Calculations on Y5Ru3 (space group P63/mcm) with DFT-r2SCAN (remark: the magnetic order is undecided) yield a total spin moment of 0.36 μB per formula unit.